{"formula": "tetragonal Cs2BiInBr6", "sg": "I4/m", "xc": "r2SCAN+rVV10", "unit cell volume (Z = 2) [Å³]": 787.4, "volume per atom [Å³]": 39.37}
{"formula": "orthorhombic La5MgPdCu", "sg": "Amm2", "xc": "DFT-r2SCAN", "unit cell volume [Å³]": 472.5, "number of formula units Z": 2}
{"formula": "monoclinic PdAgBr6", "sg": "C2/m", "xc": "r2SCAN+D3(BJ)", "unit cell volume [Å³]": 455.5, "number of atoms in the cell": 16, "volume per atom [Å³]": 28.47}
{"formula": "tetragonal AgVO3", "sg": "I-4", "xc": "DFT-PBE", "unit cell volume [Å³]": 895.2, "number of formula units Z": 8}
{"formula": "tetragonal LaSi2TaO8", "sg": "I-4m2", "xc": "DFT-PBE", "unit cell volume [Å³]": 289.7, "number of formula units Z": 2}
{"formula": "tetragonal CuGaGe", "sg": "P4/nmm", "xc": "DFT-PBEsol", "unit cell volume [Å³]": 97.38, "number of formula units Z": 2, "volume per atom [Å³]": 16.23}
{"formula": "CaZnSi", "sg": "P63/mmc", "xc": "PET-OMAD-S (machine-learned potential)", "unit cell volume [Å³]": 122.2, "number of formula units Z": 2}
{"formula": "Cd2Zn3SSe4", "sg": "R3m", "xc": "DFT-HSE06", "unit cell volume (hexagonal axes) [Å³]": 741.9, "number of formula units Z": 3, "volume per atom [Å³]": 24.73}
{"formula": "RbCaBrCl2", "sg": "P4mm", "xc": "r2SCAN+rVV10", "unit cell volume (Z = 1) [Å³]": 161.6, "volume per atom [Å³]": 32.31}
{"formula": "monoclinic Cs2AsP2", "sg": "C2/m", "xc": "vdW-DF3-opt1", "unit cell volume (Z = 4) [Å³]": 710.0, "volume per atom [Å³]": 35.50}
{"formula": "triclinic Hf3Zr3C", "sg": "P1", "xc": "DFT-PBEsol", "unit cell volume (Z = 1) [Å³]": 140.0}
{"formula": "trigonal Cs3KAu6S5", "sg": "P31m", "xc": "r2SCAN+rVV10", "unit cell volume (15 atoms) [Å³]": 458.7, "volume per atom [Å³]": 30.58}
{"formula": "tetragonal Zr5IrIn4", "sg": "P4/mmm", "xc": "DFT-r2SCAN", "unit cell volume [Å³]": 210.6, "number of formula units Z": 1}
{"formula": "monoclinic Zr4Co3", "sg": "C2/m", "xc": "DFT-r2SCAN", "unit cell volume (14 atoms) [Å³]": 252.8}
{"formula": "tetragonal Hg2SbI", "sg": "I-42d", "xc": "r2SCAN+rVV10", "unit cell volume (16 atoms) [Å³]": 605.9, "volume per atom [Å³]": 37.87}
{"formula": "tetragonal ScNiCu", "sg": "I4mm", "xc": "DFT-r2SCAN", "unit cell volume (6 atoms) [Å³]": 85.53, "volume per atom [Å³]": 14.26}
{"formula": "orthorhombic Hg6S5Se", "sg": "Pmm2", "xc": "PET-MAD-S 1.6 (machine-learned potential)", "unit cell volume [Å³]": 320.7, "number of atoms in the cell": 12}
{"formula": "hexagonal RbCuSe", "sg": "P63/mmc", "xc": "PET-OMat-S (machine-learned potential)", "unit cell volume (Z = 2) [Å³]": 159.9}
{"formula": "hexagonal HfN", "sg": "P63/mmc", "xc": "DFT-PBEsol", "unit cell volume (4 atoms) [Å³]": 45.34}
{"formula": "trigonal Mg2Ti2C", "sg": "P-3m1", "xc": "DFT-r2SCAN", "unit cell volume [Å³]": 83.50, "number of atoms in the cell": 5}
{"formula": "ScNiRhCu", "sg": "Pmmm", "xc": "DFT-r2SCAN", "unit cell volume [Å³]": 54.20, "number of atoms in the cell": 4}
{"formula": "orthorhombic Co5Ti", "sg": "Amm2", "xc": "GAM", "remark": "doubtful", "unit cell volume [Å³]": 141.0, "number of atoms in the cell": 12}
{"formula": "PtTe2", "sg": "P-3m1", "xc": "MACE-MPA-0 (machine-learned potential)", "unit cell volume (Z = 1) [Å³]": 78.31}
{"formula": "hexagonal Mg3Y2In3", "sg": "P-6m2", "xc": "DFT-PBEsol", "unit cell volume [Å³]": 210.0, "number of atoms in the cell": 8}
{"formula": "hexagonal MgSe", "sg": "P-62m", "xc": "DFT-r2SCAN", "unit cell volume (Z = 3) [Å³]": 160.4}
{"formula": "tetragonal PuHgBi2", "sg": "P4/nmm", "xc": "DFT-r2SCAN", "unit cell volume (Z = 2) [Å³]": 227.1, "volume per atom [Å³]": 28.39}
{"formula": "Ru2Ni", "sg": "Cmcm", "xc": "PET-OMat-S (machine-learned potential)", "unit cell volume (12 atoms) [Å³]": 153.6}
{"formula": "rhombohedral In4GaP2Sb3", "sg": "R3m", "xc": "PBEsol+D3(BJ)", "unit cell volume (hexagonal axes) [Å³]": 858.6, "number of formula units Z": 3}
{"formula": "orthorhombic ScOCl", "sg": "Pmmn", "xc": "rVV10", "unit cell volume (6 atoms) [Å³]": 111.9, "volume per atom [Å³]": 18.65}
{"formula": "rhombohedral Nb2Si3C5", "sg": "R3m", "xc": "DFT-PBEsol", "unit cell volume (hexagonal axes) [Å³]": 354.3, "number of formula units Z": 3}
{"formula": "hexagonal BaNiGa", "sg": "P-6m2", "xc": "r2SCAN+rVV10", "unit cell volume [Å³]": 74.37, "number of formula units Z": 1}
{"formula": "cubic ScNi5", "sg": "F-43m", "xc": "PET-OMat-S (machine-learned potential)", "unit cell volume (24 atoms) [Å³]": 297.0}